Crystal	Space group	Theory	Result
Zr4CuAs	P4/mcc	DFT-r2SCAN	V_zz(Zr) 4.97 ×10²¹ V/m²; EFG asymmetry parameter η at the Zr site 0.27; magnitude of the Zr quadrupole coupling constant 21.1 MHz; highest-frequency Zr NQR line 6.26 MHz; V_zz(Cu) 3.36 ×10²¹ V/m²; EFG asymmetry parameter η at the Cu site 0.00
Fe₂La₂O₅S₂	C2/m	DFT-r2SCAN	V_zz(S) 27.0 ×10²¹ V/m²; EFG asymmetry parameter η at the S site 0.08; magnitude of the S quadrupole coupling constant 45.2 MHz; highest-frequency S NQR line 22.6 MHz
ScCm2TaO7	Imma	DFT-r2SCAN	V_zz(Sc) 4.66 ×10²¹ V/m²; EFG asymmetry parameter η at the Sc site 0.53; magnitude of the Sc quadrupole coupling constant 24.8 MHz; highest-frequency Sc NQR line 5.15 MHz; V_zz(Ta) 28.7 ×10²¹ V/m²; EFG asymmetry parameter η at the Ta site 0.31
K₂O₅PuRb	Immm	r2SCAN+U	V_zz(Rb) 8.09 ×10²¹ V/m²; EFG asymmetry parameter η at the Rb site 0.20; magnitude of the Rb quadrupole coupling constant 26.1 MHz; highest-frequency Rb NQR line 13.1 MHz; V_zz(K) -2.63 ×10²¹ V/m²; EFG asymmetry parameter η at the K site 0.29
AuCu₄La₂Sn₃	P4̄m2	DFT-r2SCAN	V_zz(La) 2.74 ×10²¹ V/m²; EFG asymmetry parameter η at the La site 0.62; magnitude of the La quadrupole coupling constant 13.7 MHz; highest-frequency La NQR line 2.81 MHz
TiNi9Sn2	P4/mmm	DFT-r2SCAN	V_zz(Ti) 0.98 ×10²¹ V/m²; EFG asymmetry parameter η at the Ti site 0.00; magnitude of the Ti quadrupole coupling constant 5.84 MHz; highest-frequency Ti NQR line 1.25 MHz; V_zz(Sn) 1.04 ×10²¹ V/m²; EFG asymmetry parameter η at the Sn site 0.00
In₃Se₈TiY₃	R3̄m	r2SCAN+rVV10	V_zz(Y) 1.92 ×10²¹ V/m²; EFG asymmetry parameter η at the Y site 0.49; V_zz(In) -3.26 ×10²¹ V/m²; EFG asymmetry parameter η at the In site 0.15; magnitude of the In quadrupole coupling constant 60.9 MHz; highest-frequency In NQR line 10.1 MHz
Mg₂S₈Sc₃Ti	R3̄m	DFT-r2SCAN	V_zz(Mg) 0.182 ×10²¹ V/m²; EFG asymmetry parameter η at the Mg site 0.00; magnitude of the Mg quadrupole coupling constant 0.876 MHz; highest-frequency Mg NQR line 0.263 MHz; V_zz(Sc) -0.43 ×10²¹ V/m²; EFG asymmetry parameter η at the Sc site 0.51